DFT results

At the DFT (r2SCAN) level, DyNaO$_2$ (R-3m, No. 166) shows a lightest principal electron mass of 0.43 m_0, an effective electron mass m$_n$* in the direction of largest mass of 0.48 m_0, an energy separation to the next conduction band at the CBM of 2.09 eV, a smallest splitting between the lowest and next conduction bands near the conduction band minimum of 1.93 eV, an energy of the lowest opposite-spin conduction state above the conduction band minimum of 0.00 eV and an effective hole mass m$_h$* along the direction of smallest mass of 2.63 m_0.